Simulation summary

When hexagonal ScMnO₃ (temperature: 600 K) is calculated with r2SCAN+U, the third- to second-order force ratio F3/F2 in percent at classical thermal displacements is 22, the Γ_4ph as a percentage of Γ_total for heat-carrying phonons is 7 and the percentage of lattice thermal conductivity from wave-like tunnelling is 22.

When Mg3NiGa3Ge2 (P-62m) is calculated with r²SCAN, the real permittivity ε′ at 633 nm is 6.0 and the ε″(633 nm) is 40.